{"compound": "monoclinic TaMo3Se6Te2", "space_group": "Cm, no. 8", "method": "r2SCAN+D3(BJ)", "mass per unit volume [g/cc]": 7.488, "⟨dNN⟩ [angstrom]": 2.570, "lattice constant a [angstrom]": 27.46, "length of lattice vector b [angstrom]": 3.362, "lattice parameter c [angstrom]": 5.885, "angle β between the conventional lattice vectors a and c [°]": 102.1}
{"compound": "rhombohedral Cs4BaF6", "space_group": "R-3c, no. 167", "method": "r2SCAN", "E above hull [meV atom⁻¹]": 54, "atomisation energy per atom [eV per atom]": 4.08, "mass per unit volume [g/cc]": 4.56}
{"compound": "rhombohedral LiTl2ZnScTe4", "space_group": "R3m, no. 160", "system": "temperature: 600, bands: hse06, carriers: holes, doping: 19", "method": "perturbation theory (r2SCAN)", "clamped-ion permittivity ε∞ used for AMSET transport calculations": 9.4}
{"compound": "Ni5AuPd2", "space_group": "Cmmm", "method": "PBEsol", "volume per atom [Å3/atom]": 12.4}
{"compound": "tetragonal VRh5Al4", "space_group": "P4/mmm, no. 123", "method": "r2SCAN", "remark": "metallic, and in good metals electrons carry most of the heat", "K/G": 2.09, "P-wave velocity VP [km s⁻¹]": 6.44, "transverse sound velocity [km s⁻¹]": 3.48, "Debye-averaged speed of sound [km s⁻¹]": 3.89, "Debye temperature [K]": 488, "glass limit of κ_lat [W/(m·K)]": 1.3}
{"compound": "hexagonal Sc5Sn3Se", "space_group": "P63/mcm, no. 193", "method": "r2SCAN", "ΔHf [eV per atom]": -1.02}
{"compound": "hexagonal Ni3N", "space_group": "P-6m2, no. 187", "system": "on the lattice of Mn3N", "method": "PET-OMat-S (machine-learned potential)", "lowest zone-center optical phonon frequency (negative if imaginary) [cm⁻¹]": 121.1}
{"compound": "Zn3BeTe4", "space_group": "P-43m", "system": "Cr on Zn's site", "method": "r2SCAN+rVV10 with HSE06 band edges", "E_ZPL (electron capture, initial charge 0) [eV]": 1.43, "E_rel (e⁻ capture at q = 0) [eV]": 0.14, "average phonon energy for electron capture in charge state 0 [meV]": 26, "Huang–Rhys factor S (lower bound, electron capture, q = 0)": 5.3, "classical electron capture barrier for charge state 0 [eV]": 3.07, "emission peak energy for radiative electron capture in charge state 0 [eV]": 1.29}
{"compound": "monoclinic PdZr2Se6", "space_group": "C2/m, no. 12", "method": "r2SCAN+rVV10", "palladium 4d density of states at the Fermi energy per eV per palladium atom": 0.31, "zirconium 4d density of states at the Fermi energy per eV per zirconium atom": 0.23, "selenium 4p density of states at the Fermi energy per eV per selenium atom": 0.41}
{"compound": "trigonal PbBAsO5", "space_group": "P31, no. 144", "method": "r2SCAN", "ordinary index of refraction no (E ⊥ c)": 1.907, "refractive index for light polarized along the c axis": 1.956}
{"compound": "cubic Ti6IrBi", "space_group": "Pm-3, no. 200", "method": "HSE06", "DOS near EF (about ±0.2 eV) [states/eV per atom]": 0.447, "polycrystalline shear modulus in the Voigt-Reuss-Hill approximation [GPa]": 63.50, "polycrystalline Young's modulus (Hill) [GPa]": 166.9, "elastic tensor component C11 [GPa]": 268.7, "elastic tensor component C12 [GPa]": 90.39, "elastic tensor component C44 [GPa]": 50.46}
{"compound": "tetragonal Cu2AuGeS4", "space_group": "I-42m, no. 121", "method": "r2SCAN", "absolute value of eQV_zz/h at the germanium nucleus [MHz]": 5.46, "Ge NQR frequency ν_NQR (highest line) [MHz]": 0.910, "S-site Vzz [×10²¹ V/m²]": 11.1, "quadrupole asymmetry parameter for sulfur": 0.35, "absolute value of eQV_zz/h at the sulfur nucleus [MHz]": 18.6, "S NQR frequency ν_NQR (highest line) [MHz]": 9.49}
{"compound": "orthorhombic Sr2Mn2O5", "space_group": "Pbam, no. 55", "method": "r2SCAN+U", "phonon free energy at 50 K [meV atom⁻¹]": 58, "phonon free energy at 100 K [meV atom⁻¹]": 56, "phonon free energy at 200 K [meV atom⁻¹]": 47, "phonon free energy at 298 K [meV atom⁻¹]": 29, "phonon free energy at 600 K [meV atom⁻¹]": -65, "phonon free energy at 1000 K [meV atom⁻¹]": -245}
{"compound": "triclinic TiSnF6", "space_group": "P1, no. 1", "system": "(1-10) surface plane", "method": "r2SCAN", "surface energy [J m⁻²]": 0.10}
{"compound": "3C-SiC(110) with a HfGe2 overlayer", "method": "r2SCAN", "γ_int [J m⁻²]": 1.86}
{"compound": "Cs2NaAu3F12", "space_group": "R-3", "method": "r2SCAN+SOC", "band gap Eg including spin-orbit coupling (r2SCAN) [eV]": 2.94}
{"compound": "cubic Cr4Al13Ge4", "space_group": "F-43m, no. 216", "method": "r2SCAN", "Cr-site Vzz [×10²¹ V/m²]": -2.11, "quadrupole asymmetry parameter for chromium": 0.00, "absolute value of eQV_zz/h at the chromium nucleus [MHz]": 7.65, "Cr NQR frequency ν_NQR (highest line) [MHz]": 3.83, "Ge-site Vzz [×10²¹ V/m²]": -17.7, "quadrupole asymmetry parameter for germanium": 0.00}
{"compound": "AgV4Te8", "space_group": "F-43m", "method": "r2SCAN+rVV10", "G [GPa]": 18.2, "Young modulus [GPa]": 48.9, "negative ratio of transverse to axial strain": 0.34, "mass per unit volume [g/cc]": 6.53, "K [GPa]": 51.8, "universal anisotropy index A^U": 0.02}
{"compound": "monoclinic La6PtP2S3", "space_group": "C2/m, no. 12", "method": "r2SCAN+rVV10", "lanthanum 5d density of states at the Fermi energy per eV per lanthanum atom": 0.83, "lanthanum 4f density of states at the Fermi energy per eV per lanthanum atom": 0.090, "platinum 5d density of states at the Fermi energy per eV per platinum atom": 0.10, "phosphorus 3p density of states at the Fermi energy per eV per phosphorus atom": 0.080, "sulfur 3p density of states at the Fermi energy per eV per sulfur atom": 0.062}
{"compound": "orthorhombic Ni(O2)F", "space_group": "C2221, no. 20", "method": "r2SCAN+U", "magnetic polarization J [T]": 0.29, "spin polarization at the Fermi level [%]": 100}
{"compound": "orthorhombic ordered Al2Hf0.5Ti0.5O5", "space_group": "Amm2, no. 38", "method": "PBEsol", "average electronic part of the relative permittivity": 3.848, "directionally averaged long-wavelength refractive index": 1.962}
{"compound": "monoclinic Ca2Cu3Al2", "space_group": "C2/m, no. 12", "method": "r2SCAN", "volume-normalized absorption cross section of a small nanosphere in water (400–700 nm) [μm²/μm³]": 28, "volume-normalized absorption cross section of a small nanosphere in water (700–1350 nm) [μm²/μm³]": 5.3}
{"compound": "Y2NiIrAl4", "space_group": "Amm2", "method": "r2SCAN", "density of states at the Fermi level with spin-orbit coupling [per eV per atom]": 0.53, "cohesive energy with SOC [eV per atom]": 4.99}
{"compound": "cubic La6In2CO", "space_group": "Fm-3m, no. 225", "method": "r2SCAN", "elastic constant C11 [GPa]": 125, "elastic constant C12 [GPa]": 34.8, "elastic constant C44 [GPa]": 39.5}